ordered Hf0.5Zr0.5O2 (P21/m) by PBEsol+U -> calculated lowest direct bandgap 4.509 eV